Simulation summary

- GeHfO7SiSn (No. 1): rev-vdW-DF2 volume of the unit cell 146.9 Å³, number of formula units Z 1
- CuAu-ordered AsGa2Sb (No. 115): r2SCAN+D4 unit cell volume 101.8 Å³, number of formula units Z 1
- Ni3Ga2Al (Cmmm): r2SCAN conventional cell volume 142.2 Å³, number of atoms in the cell 12, volume per atom 11.85 Å³
- CsGaOSe (No. 25): MACE-MPA-0 (machine-learned potential) cell volume V 104.7 Å³, number of atoms in the cell 4, volume per atom 26.18 Å³
- AuLiO4Sr2 (No. 123): HSE06 volume of the conventional unit cell 111.6 Å³, number of formula units Z 1
- BiNiO5V (No. 2): r2SCAN+U conventional cell volume (Z = 2) 214.1 Å³
- CdO (No. 223): r2SCAN+rVV10 unit cell volume 241.3 Å³, number of atoms in the cell 12
- C7Hf3Si4 (No. 160): MACE-MPA-0 (machine-learned potential) volume of the unit cell (hexagonal axes) 543.3 Å³, number of atoms in the cell 42
- Co3RhSi2 (No. 189): r2SCAN cell volume 208.1 Å³, number of atoms in the cell 18, volume per atom 11.56 Å³
- MgHfPdCu (F-43m): r2SCAN unit-cell volume 262.7 Å³, number of formula units Z 4
- Ba4In3O10Tl (No. 28): r2SCAN unit cell volume 618.5 Å³, number of atoms in the cell 36
- Li2ZnIn2Se4S (Cm): PET-OMat-S (machine-learned potential) unit cell volume 510.0 Å³, number of formula units Z 2
- Cl6LiNpTl (No. 163): r2SCAN+rVV10 volume of the conventional unit cell 530.8 Å³, number of atoms in the cell 18
- Rb2MnU2S6 (C2/m): r2SCAN+rVV10 unit cell volume (22 atoms) 624.1 Å³, volume per atom 28.37 Å³
- P2Pd (No. 15): HSE06 unit cell volume (Z = 4) 200.3 Å³, volume per atom 16.69 Å³
- Heusler GaMn2V: vdW-DF3-opt2 conventional cell volume 191.8 Å³, number of formula units Z 4, volume per atom 11.99 Å³
- HfTe (No. 187): PBEsol volume of the conventional unit cell 45.36 Å³, number of atoms in the cell 2
- AlYZn2 (No. 225): PET-OMAD-S (machine-learned potential) unit cell volume (16 atoms) 284.1 Å³
- CoFe2Mn (No. 166): HSE06 unit cell volume (hexagonal axes) 160.4 Å³, number of atoms in the cell 12
- C6Si3Ti2V (No. 156): r2SCAN volume of the unit cell (Z = 1) 137.6 Å³
- Nb2Ti (No. 11): r2SCAN+rVV10 cell volume V 210.7 Å³, number of atoms in the cell 12, volume per atom 17.56 Å³
- ClK (No. 194): r2SCAN unit cell volume (Z = 2) 154.3 Å³
- BiLaSr (No. 129): r2SCAN+rVV10 volume of the unit cell 216.4 Å³, number of formula units Z 2
- EuIr2C2 (Fddd): PBE+U unit cell volume 589.6 Å³, number of atoms in the cell 40
- InRhZr (No. 38): PET-MAD-S 1.6 (machine-learned potential) volume of the conventional unit cell 112.5 Å³, number of atoms in the cell 6
- PtSe6SnTi (No. 156): optB88-vdW cell volume (Z = 1) 212.7 Å³
- N2RuSr2 (No. 139): PET-MAD-S 1.6 (machine-learned potential) unit cell volume 191.8 Å³, number of formula units Z 2
- Be2PbSb4Sn (No. 82): rev-vdW-DF2 conventional cell volume 462.8 Å³, number of atoms in the cell 16
- post-perovskite CaO3Sn: PBEsol unit cell volume (Z = 4) 243.8 Å³, volume per atom 12.19 Å³
- Cu2LiPd5 (No. 139): r2SCAN volume of the unit cell 220.3 Å³, number of atoms in the cell 16
- Na2O7Ti3 (No. 11): vdW-DF2 cell volume (Z = 2) 307.4 Å³
- Co4NiTa (No. 216): r2SCAN+rVV10 unit-cell volume (Z = 4) 283.0 Å³